Simulation summary

Compound, Space group, Method, Atomic volume [Å^3/atom]
Nb3Ge5As, "C2, no. 5", r2SCAN+SOC, 16.2